monoclinic Ta2V3W6 in C2/m, no. 12 by r2SCAN => energy above hull 69 meV/atom, cohesive energy 7.12 eV/atom, states at Fermi level 0.64 per eV per atom, unenhanced Sommerfeld coefficient 16.5 mJ/(mol K²), density 15.69 g/cm³, formation energy with spin-orbit coupling -0.045 eV/atom
orthorhombic Nb2N (diniobium nitride) in Pnnm, no. 58 by r²SCAN, harmonic, at constant volume => harmonic heat capacity at 298 K by r2SCAN 60.9 J/(mol K); vs experiment: Nb2N (phase not stated): heat capacity 16.13 cal/(mol K) (293 K)
tetragonal WPt8 in I4/mmm, no. 139 by r2SCAN => energy above hull 0.0 meV/atom, cohesive energy 6.14 eV/atom, states at Fermi level 0.86 per eV per atom, unenhanced Sommerfeld coefficient 18.27 mJ/(mol K²), density 21.07 g/cm³, formation energy with spin-orbit coupling -0.188 eV/atom
orthorhombic Ti4ZnBi in Cmmm, no. 65 by r2SCAN => energy above hull 75 meV/atom, cohesive energy 3.89 eV/atom, states at Fermi level 0.50 per eV per atom, unenhanced Sommerfeld coefficient 7.08 mJ/(mol K²), density 7.21 g/cm³, formation energy with spin-orbit coupling -0.119 eV/atom
orthorhombic CaMnN3 in Cmcm, no. 63 by r2SCAN => energy above hull 159 meV/atom, cohesive energy 4.49 eV/atom, states at Fermi level 0.29 per eV per atom, unenhanced Sommerfeld coefficient 3.40 mJ/(mol K²), density 3.61 g/cm³
Co8Sn in I4/mmm by PBEsol+DMFT => electronic heat capacity coefficient γ 159.39 mJ/(mol K²)
orthorhombic WCrB in Pmma, no. 51 by r2SCAN => energy above hull 29 meV/atom, cohesive energy 6.16 eV/atom, states at Fermi level 0.39 per eV per atom, unenhanced Sommerfeld coefficient 2.79 mJ/(mol K²), density 12.75 g/cm³, formation energy with spin-orbit coupling -0.266 eV/atom
Hf3CN2 in I4/mmm by PBEsol => lowest optical phonon at the zone centre (negative if imaginary) 130.5 cm⁻¹, mean linear thermal expansion coefficient at 300 K 5.603 10⁻⁶/K, mean Grüneisen parameter at 300 K 1.689, heat capacity at constant pressure at 300 K 117.66 J/(mol K), entropy at 298.15 K 127.68 J/(mol K)
Li2Co(SO4)2 in P21/c by r²SCAN+U => vibrational entropy (50 K) 12 J/(mol K), vibrational entropy (100 K) 51 J/(mol K), vibrational entropy (200 K) 135 J/(mol K), vibrational entropy (298 K) 209 J/(mol K), vibrational entropy (600 K) 382 J/(mol K), vibrational entropy (1000 K) 532 J/(mol K)
tetragonal Co5Ir in P4/mmm, no. 123, -0.5% (001) biaxial strain by PBEsol+DMFT => electronic heat capacity coefficient γ 68.22 mJ/(mol K²)
monoclinic Ca3Al3P in P21/m, no. 11 by r2SCAN => energy above hull 81 meV/atom, cohesive energy 3.54 eV/atom, states at Fermi level 0.29 per eV per atom, unenhanced Sommerfeld coefficient 4.83 mJ/(mol K²), density 2.25 g/cm³
SrRhNiBiSb in P4/nmm, 1 + 1 superlattice by PBEsol+DMFT (remark: doubtful: the k-mesh, or the interpolation on it, may be too coarse) => electronic heat capacity coefficient γ 8.870 mJ/(mol K²)